Ta2Ni7 (C2/m) was studied in EAM (force field), where its incompressibility equals 166 GPa.